Simulation summary

Sr3Ir2Ge2 [Pbcm]
functional: r2SCAN meta-GGA
resistivity × MFP, worst axis: 71.2 ×10⁻¹⁶ Ω m²

Sc5CN4 [I4/m]
functional: r2SCAN meta-GGA
resistivity × MFP, worst axis: 31.9 ×10⁻¹⁶ Ω m²

2H-AgNiO$_2$ [P6$_3$/mmc, #194]
functional: r2SCAN+U
resistivity × MFP, worst axis: 29.8 ×10⁻¹⁶ Ω m²
spin polarization of the current: 100 %

AgCu$_4$Pd$_7$ [C2/m, #12]
functional: r2SCAN meta-GGA
resistivity × MFP, worst axis: 16.0 ×10⁻¹⁶ Ω m²

Ga$_3$PdRu$_2$ [P4/mmm, #123]
functional: r2SCAN meta-GGA
resistivity × MFP, worst axis: 27.1 ×10⁻¹⁶ Ω m²

LaIrAl2 [R-3m]
functional: r2SCAN meta-GGA
resistivity × MFP, worst axis: 25.1 ×10⁻¹⁶ Ω m²

ordered Hf$_{0.5}$Zr$_{0.5}$B$_2$ [Pmmm, #47]
functional: r2SCAN meta-GGA
resistivity × MFP, worst axis: 24.0 ×10⁻¹⁶ Ω m²

Cu$_2$Ga$_5$Sr [Immm, #71]
functional: r2SCAN meta-GGA
resistivity × MFP, worst axis: 18.2 ×10⁻¹⁶ Ω m²

LaPdP [I41md]
functional: r2SCAN meta-GGA
resistivity × MFP, worst axis: 116 ×10⁻¹⁶ Ω m²

ordered W$_{0.4}$Mo$_{0.6}$ [I4/mmm, #139]
functional: r2SCAN meta-GGA
resistivity × MFP, worst axis: 8.03 ×10⁻¹⁶ Ω m²

CuNiSc$_6$ [I4/mmm, #139]
functional: r2SCAN meta-GGA
resistivity × MFP, worst axis: 88.3 ×10⁻¹⁶ Ω m²

IrPt$_5$Zr$_2$ [Pbam, #55]
functional: r2SCAN meta-GGA
resistivity × MFP, worst axis: 26.8 ×10⁻¹⁶ Ω m²